- alpha-Si$_3$N$_4$: HSE06 hybrid DFT unit cell volume (Z = 4) 291.8 Å³
- TiHfSn$_2$O$_6$ in No. 25: MACE-MPA-0 (machine-learned potential) unit cell volume 142.4 Å³, number of formula units Z 1